Computed values

Q: What does r2SCAN+rVV10 give for As4Sr [P41212]?
A: The calculated band gap is 1.09 eV.